scandium vanadium oxide ScV3O9 (C2/m, No. 12) by r²SCAN+U => formation energy -2.62 eV per atom
C20H20N2O6 (P-1, No. 2) by r²SCAN+rVV10 => CBM effective mass 3.70 mₑ
intermetallic ZrTaSn (P4/nmm, No. 129) by r²SCAN => ρλ along the c-axis 30.71 10⁻¹⁶ Ω m²
HfTi4N4 (I4/m) by r²SCAN => phonon-limited resistivity at 300 K along the most conductive direction (r2SCAN) 37.44 micro-ohm cm
K3P6N11 (P4_132, No. 213), N vacancy defect (Vac_N), on the 12d position, fractional coordinates 0.12, 0.2, 0.45 by DD-RSH-CAM (remark: further charges may be stable) => (1+/0) donor level above the valence band 4.24 eV, donor ionization energy (1+/0) 2.71 eV, acceptor ionization energy (0/1−) 4.60 eV, (0/1−) acceptor level below the conduction band 2.35 eV, (1−/2−) double acceptor level above the valence band 5.64 eV, (1−/2−) double acceptor level below the conduction band 1.30 eV
SnCl3 (C2/m) by HSE06+D3 => calculated minimum vertical band gap 3.958 eV
magnesium molybdate (MgMoO4) (Cmcm, No. 63), at 300 kelvin by r²SCAN => cubic-to-harmonic force ratio in percent at classical thermal displacements 14, four-phonon percentage of the total scattering rate of heat-carrying phonons 6, percentage contribution of tunneling to thermal conductivity 4
cobalt nickel titanium silicide Co6NiTi2Si2 (P3m1, No. 156) by SevenNet-l3i5 (machine-learned potential) => single-crystal elastic constant C44 43.30 GPa, Poisson's ratio νH in the Hill approximation 0.374, longitudinal sound velocity vl (polycrystalline) 5.727 km/s, speed of sound (shear waves, polycrystal) 2.571 km/s, Debye temperature derived from elastic moduli 376.8 K
Si0.7Al0.15B0.15O1.85 glass by r²SCAN (remark: a learned potential made the glass) => static dielectric constant 4.08
intermetallic Mn2Pd6Au (Fmmm, No. 69) by r²SCAN => occupation n_3d per Mn atom 5.4, occupied Mn 3d band center relative to the Fermi level -3.08 eV, occupation n_4d per Pd atom 9.4, occupied Pd 4d band center relative to the Fermi level -2.51 eV, occupation n_5d per Au atom 9.7, occupied Au 5d band center relative to the Fermi level -4.63 eV
yttrium carbodiimide (Y2(CN2)3) (R-3c, No. 167), Zr replacing Y (Zr_Y) by r²SCAN with HSE06 band edges => ZPL energy for hole capture by the 0 charge state 3.86 eV, lattice reorganization energy λ (h⁺ capture, initial q = 0) 0.65 eV, average phonon energy ⟨ħω⟩ for hole trapping at a defect of charge 0 105 meV, lower-bound Huang-Rhys factor for capture of a hole by the defect with charge 0 6.2, classical NMP hole-capture barrier (initial charge state 0) 3.98 eV, free-to-bound emission peak (radiative hole capture, initial q = 0) 3.21 eV
Y2Ti2O7(110) [Fd-3m] with an Au(110) [Fm-3m] overlayer by r²SCAN+rVV10 (remark: this method failed a lab check: work of separation) => work of separation per unit area 0.69 J/m²
CrB-type HfAl (Cmcm) by r²SCAN => volumetric mass density 9.09 g cm⁻³, energy relative to competing phases 20 meV atom⁻¹, atomization energy per atom 5.43 eV per atom, density of states at the Fermi energy 0.51 per eV per atom [observed: density 9.07 g/cm³ (Bf type, powder, X-ray density from cell)]
AgScS2 (P-3m1), Mn on Sc's site by HSE => (1+/0) donor level above the valence band 0.16 eV, donor ionization energy (1+/0) 1.78 eV, acceptor ionization energy (0/1−) 0.46 eV, (0/1−) acceptor level below the conduction band 1.47 eV
magnesium nickel oxide MgNi2O3 (Immm, No. 71), (101) slab, outermost layer NiO, subsurface MgO by r²SCAN+U => lowest empty surface level below the bottom of the conduction band 0.85 eV, direction-averaged surface stress (tensile positive) 1.9 N/m
Ba2InSbSe5 (Cmc21), Sb on In's site by r²SCAN+rVV10 with HSE06 band edges (remark: further charges may be stable; By its imaginary polar vibration the perfect crystal would distort at 0 K, and these numbers are for the undistorted form) => (2+/1+) double donor level above the valence band 0.35 eV, (2+/1+) double donor level below the conduction band 1.12 eV, (1+/0) donor level above the valence band 0.45 eV, donor ionization energy (1+/0) 1.02 eV
NaH (Fm-3m) by optB86b-vdW => calculated E_gap 3.90 eV
calcium silver oxide Ca5AgO6 (C2/m, No. 12) by r²SCAN shifted to the HSE06 gap => calculated absorption onset relative to the band gap 0.04 eV, direct-transition absorption onset at α = 10 × 10⁴ cm⁻¹ 1.94 eV, absorption coefficient at 589 nm from direct transitions 1.5 per μm, limiting efficiency of a 0.5-micrometre-thick solar cell based on the direct absorption spectrum 20.7 %
indium aluminum selenide InAlSe3 (R3m, No. 160), 2D form, 1L nanosheet by PET-OMAD-S+D3(BJ) (machine-learned potential) => cleavage energy 0.59 J/m²
TlUV2O8 (P-3m1) by r²SCAN+U => saturation magnetization 0.052 T
intermetallic MgCo2Al (P4/mmm, No. 123) by r²SCAN => optical absorption per unit volume of a small spherical particle in water between 400 and 700 nm 18 μm²/μm³, optical absorption per unit volume of a small spherical particle in water between 700 and 1350 nm 5.0 μm²/μm³
magnesium scandium niobium oxide Mg2ScNbO6 (R3, No. 146) by r²SCAN => shear modulus 89.3 GPa, Young's modulus (Y) 228 GPa, negative ratio of transverse to axial strain 0.27, volumetric mass density 4.28 g cm⁻³, hydrostatic bulk modulus 168 GPa, universal anisotropy factor AU 0.11
bismuth metasilicate (Bi2SiO5) (Cmc2_1, No. 36), 2p3/2 core orbital of silicon by HSE => core-electron binding energy (CEBE) measured from the VB top 99.26 eV
Y2HfN3 (P-3m1) by r²SCAN => incompressibility 203 GPa